Simulation summary

Sc₂Tl₂TeS₆ in C2/m, no. 12, T = 300 K
functional: r²SCAN+rVV10
lattice thermal conductivity: 1.2 W/(m K)
isotopically pure lattice thermal conductivity: 1.2 W/(m K)
lattice thermal conductivity in 100 nm grains: 1.0 W/(m K)
lattice thermal diffusivity: 0.78 mm²/s
isochoric heat capacity: 1.53 MJ/(m³ K)
heat capacity weighted anharmonic linewidth percent of frequency: 3.4